Computed values

When a K antisite on the Na site in K5Na3Mo4O16 (P1) (Wyckoff position 1a (0.34, 0.67, 0.68)) is calculated with DFT-HSE06, the (+2/+1) charge transition level above the VBM is 0.50 eV, the (+2/+1) charge transition level below the CBM is 5.37 eV, the (+1/0) charge transition level above the VBM is 0.67 eV and the (+1/0) charge transition level below the CBM is 5.21 eV.

We ran DFT-r2SCAN on Pt as a dilute alloying solute in MnFe6Ga6 (Immm) (remark: it replaces Fe) and found that its ΔH_sol at saturation is 0.98 eV, its volume difference relative to the pure host is 8.5 Å³ per solute atom and its magnetic moment of the solute atom is 0.2 Bohr magnetons.